First-principles data

Within r2SCAN+rVV10 with HSE06 band edges, a tellurium-on-zinc antisite (TeZn) in cadmium zinc telluride (Cd7ZnTe8) (No. 216) (defect formation energy minimized over growth conditions) is found to have an E_f(q = +2, E_F = E_VBM) of 0.81 eV, an E_f(q = +1, E_F = E_VBM) of 0.82 eV, an E_f(q = 0, E_F = E_VBM) of 1.26 eV, an E_f(q = -1, E_F = E_VBM) of 2.47 eV and an E_f(q = -2, E_F = E_VBM) of 3.75 eV.
A praseodymium atom occupying an yttrium lattice site (PrY) in KBaYSi2O7 (No. 14) (defect formation energy minimized over growth conditions) was studied in r2SCAN with HSE06 band edges, where its E_f(q = +1, E_F = E_VBM) equals -0.71 eV and its E_f(q = 0, E_F = E_VBM) equals 0.18 eV.
A lanthanum atom occupying a barium lattice site (LaBa) in barium yttrium silver telluride (BaYAgTe3) (No. 63) (defect formation energy minimized over growth conditions) was studied in r2SCAN+rVV10 with HSE06 band edges, where its E_f(q = +1, E_F = E_VBM) equals -0.27 eV and its E_f(q = 0, E_F = E_VBM) equals 1.06 eV.
Within r2SCAN with HSE06 band edges, a scandium atom occupying a zirconium lattice site (ScZr) in baddeleyite (ZrO2) (defect formation energy minimized over growth conditions) is found to have an E_f(q = +2, E_F = E_VBM) of 0.36 eV, an E_f(q = +1, E_F = E_VBM) of 1.07 eV, an E_f(q = 0, E_F = E_VBM) of 1.80 eV and an E_f(q = -1, E_F = E_VBM) of 2.56 eV.